Calculated properties

Fe2CrCSn [P4/mmm], uniaxially strained by -3% along [001]; HSE06; net magnetization: 1.87 μB per atom